First-principles data

r²SCAN gives ZrSnSi2O7 [C2] an electron density of states mass of 1.7 m_e, an effective density of conduction states at 300 K of 5.7e+19 per cm³, a distance to the next conduction band of 0.26 eV, a hole mass of 2.4 m_e, a hole density of states mass of 3.8 m_e and an effective density of valence states at 300 K of 1.9e+20 per cm³.

r²SCAN predicts that Sr2LaSbO6 [R-3] has an electron density of states mass of 0.46 m_e, an effective density of conduction states at 300 K of 7.8e+18 per cm³, a distance to the next conduction band of 0.86 eV, a hole mass of 3.4 m_e, a hole density of states mass of 7.9 m_e and an effective density of valence states at 300 K of 5.5e+20 per cm³.

r2SCAN+rVV10 predicts that F2 H2 N1 P1 [P2<sub>1</sub>/c] has an electron density of states mass of 2.4 m_e, an effective density of conduction states at 300 K of 9.5e+19 per cm³, a distance to the next conduction band of 0.00 eV, a hole mass of 2.3 m_e, a hole density of states mass of 4.0 m_e and an effective density of valence states at 300 K of 2e+20 per cm³.

r²SCAN predicts that Ca1 In2 O6 Ti1 [R3] has an electron density of states mass of 0.47 m_e, an effective density of conduction states at 300 K of 8.2e+18 per cm³, a distance to the next conduction band of 0.33 eV, a hole mass of 5.4 m_e, a hole density of states mass of 20 m_e and an effective density of valence states at 300 K of 2.3e+21 per cm³.

r²SCAN predicts that zirconium tungstate phosphate [Pbcn] has an electron density of states mass of 6.3 m_e, an effective density of conduction states at 300 K of 4e+20 per cm³, a distance to the next conduction band of 0.00 eV, a hole mass of 12 m_e, a hole density of states mass of 9.7 m_e and an effective density of valence states at 300 K of 7.6e+20 per cm³.

r2SCAN+rVV10 predicts that TaNSe [R-3m] has an electron density of states mass of 4.2 m_e, an effective density of conduction states at 300 K of 2.2e+20 per cm³, a distance to the next conduction band of 0.50 eV, a hole mass of 0.46 m_e, a hole density of states mass of 1.2 m_e and an effective density of valence states at 300 K of 3.5e+19 per cm³.

r²SCAN gives ZnSO4 [F-43m] an electron density of states mass of 0.53 m_e, an effective density of conduction states at 300 K of 9.6e+18 per cm³, a distance to the next conduction band of 2.68 eV and a distance to the next valence band of 0.00 eV.

r2SCAN+U+rVV10 gives Cl5 Co1 K3 [I4/mcm] an electron density of states mass of 21 m_e, an effective density of conduction states at 300 K of 2.4e+21 per cm³, a distance to the next conduction band of its spin of 0.05 eV, a hole mass of 8.1 m_e, a hole density of states mass of 9.9 m_e and an effective density of valence states at 300 K of 7.8e+20 per cm³.

r²SCAN gives BaZnAsF [P4/nmm] an electron density of states mass of 0.39 m_e, an effective density of conduction states at 300 K of 6.1e+18 per cm³, a distance to the next conduction band of 1.18 eV, a hole mass of 0.52 m_e, a hole density of states mass of 2.9 m_e and an effective density of valence states at 300 K of 1.2e+20 per cm³.

r2SCAN+rVV10 predicts that Br3 Cs2 F1 Pd1 [Amm2] has an electron density of states mass of 1.9 m_e, an effective density of conduction states at 300 K of 6.5e+19 per cm³, a distance to the next conduction band of 3.39 eV, a hole mass of 6.1 m_e, a hole density of states mass of 5.9 m_e and an effective density of valence states at 300 K of 3.6e+20 per cm³.

r2SCAN+rVV10 predicts that C<sub>4</sub>H<sub>14</sub>CdCl<sub>2</sub>N<sub>2</sub>O<sub>5</sub>S [P2<sub>1</sub>] has an electron density of states mass of 0.81 m_e, an effective density of conduction states at 300 K of 1.8e+19 per cm³, a distance to the next conduction band of 0.80 eV, a hole mass of 4.8 m_e, a hole density of states mass of 8.8 m_e and an effective density of valence states at 300 K of 6.6e+20 per cm³.

r2SCAN+rVV10 gives Ba2 Ge1 K4 P4 [Cc] an electron density of states mass of 0.30 m_e, an effective density of conduction states at 300 K of 4.2e+18 per cm³, a distance to the next conduction band of 0.85 eV, a hole mass of 2.8 m_e, a hole density of states mass of 2.5 m_e and an effective density of valence states at 300 K of 1e+20 per cm³.